Calculated properties

[r2SCAN+U] LiMnPO4 (Cmcm), (001) surface, ending in half a plane of Mn over O: depth of empty surface states below the conduction band minimum = 0.87 eV, mean tensile surface stress (τ_11 + τ_22)/2 = 0.9 N/m
[DFT-HSE06] TiMnCoGe (F-43m): wavenumber of the lowest-lying optical phonon at the Brillouin zone centre (negative if imaginary) = 242.4 cm⁻¹
[r2SCAN+rVV10] tetragonal BeIn2Se4 (I-42m): maximum phonon frequency = 499 cm⁻¹, highest longitudinal-optic mode frequency at the Brillouin zone centre = 495 cm⁻¹, average phonon frequency ⟨ω⟩ = 184 cm⁻¹, Debye temperature θ_D from the average phonon frequency = 354 K, widest gap in the phonon density of states = 149 cm⁻¹, phonon zero-point energy E_ZP = 34.3 meV atom⁻¹
[DFT-r2SCAN] orthorhombic ZrAgAl (Cmcm): interband ε_2 averaged over 800–2500 nm = 28
[r2SCAN+rVV10 shifted to the HSE06 gap] monoclinic K3Ag3Ta2S8 (C2/c): static refractive index n(0) = 2.18, high-frequency dielectric constant = 4.77, refractive index at 589 nm = 2.30, double refraction at long wavelengths = 0.093, double refraction for 589 nm light = 0.106, V_d = 12
[DFT-HSE06] triclinic Nd2(C2O4)3·6H2O (P-1), (001)-oriented surface, terminated by H over CO, from the bulk band edges (remark: 4f levels left out): surface ionization energy = 6.22 eV
[DFT-r2SCAN] Ti3RuO8 (Immm), (001) surface, ending in 2 O over Ti3RuO4: out-of-plane displacement of outer oxygen atoms (positive away from the slab centre) = 0.02 angstrom
[DFT-r2SCAN] V2Co9Al (P4/mmm): V 3d partial density of states at the Fermi level per eV per V atom = 0.36, Co 3d partial density of states at the Fermi level per eV per Co atom = 0.98, Al 3p partial density of states at the Fermi level per eV per Al atom = 0.20
[DFT-PBEsol] orthorhombic W2Cr3Fe (Amm2) (remark: without LO-TO splitting): highest Γ-point phonon frequency = 307 cm⁻¹
[DFT-r2SCAN] tetragonal Mg2NiPt (I4/mmm): Ni 3d partial density of states at the Fermi level per eV per Ni atom = 0.29, Pt 5d partial density of states at the Fermi level per eV per Pt atom = 0.092
[DFT-r2SCAN] orthorhombic SrNi5Sb2 (Immm): ω_p = 3.23 eV, rms band velocity at the Fermi level = 2.79 ×10⁵ m/s, product of resistivity and mean free path = 14.7 ×10⁻¹⁶ Ω m², smallest intraband plasma frequency = 2.85 eV, ħω_p (max) = 3.60 eV, resistivity × MFP along the best axis = 10.7 ×10⁻¹⁶ Ω m²
[r2SCAN+rVV10] MnIr(110) (P4/mmm)/Zr5Ge3(0001) (P63/mcm) junction: work of interfacial separation = 4.03 J/m2, smallest cross-interface atomic separation = 2.44 angstrom, work function difference (MnIr minus Zr5Ge3) = 0.78 eV
[DFT-r2SCAN] hexagonal ordered Hf0.5Zr0.5P (P63mc): free-carrier plasma energy without interband screening = 3.29 eV, lowest unscreened intraband plasma energy over electric-field directions = 2.51 eV, lowest plasmon energy ħω_pl = 19.14 eV, LSPR quality factor −ε′/ε″ (λ = 633 nm) = 0.11, fraction of incident sunlight absorbed by an opaque specimen = 45 %, VLT (10 nm film) = 27 %
[r2SCAN+U] triclinic Ca6Co3RhO12 (P-1): electron mass 12° off the [111] direction = 2.5 mₑ, electron mass 16° off the [10−1] direction = 6.9 mₑ, electron mass 19° off the [01−1] direction = 11 mₑ
[r2SCAN+rVV10] RbTlAl2Br8 (R-3): calculated energy gap = 4.50 eV
[AM05] orthorhombic Ni4B3 (Pnma): E_f = -0.36 eV/atom; vs observed: formation enthalpy -179.1 kJ/mol (orthorhombic, 298 K)
[DFT-r2SCAN] orthorhombic EuCdGeSe4 (Ama2): E_f = -1.03 eV/atom
[DFT-r2SCAN] hexagonal Cr4GaC2P (P-6m2): K_0 = 139 GPa
[r2SCAN+U] monoclinic AgMo3O10 (P2/c): K_0 = 48 GPa
[DFT-r2SCAN] tetragonal ordered Au3In0.5Ga0.5 (P4/mmm): EFG tensor eigenvalue V_zz for Ga = -0.17 ×10²¹ V/m², (V_xx − V_yy)/V_zz at the Ga site = 0.00, magnitude of C_Q(Ga) = 0.702 MHz, frequency of the uppermost Ga NQR line = 0.351 MHz
[PBEsol+U] orthorhombic CaCu2O3 (Pmmn): highest infrared-active longitudinal optical mode frequency = 647 cm⁻¹
[DFT-r2SCAN] tetragonal Ca2MgAuN (P4/mmm): density of states at the Fermi energy = 0.48 per eV per atom
[DFT-HSE06] rhombohedral CoReF6 (R-3): size of the largest magnetic moment inside any cobalt atomic sphere = 2.65 μ_B, size of the largest magnetic moment inside any rhenium atomic sphere = 1.51 μ_B
[DFT-r2SCAN] rhombohedral Mn5Co2 (R-3m): E_f = -0.13 eV/atom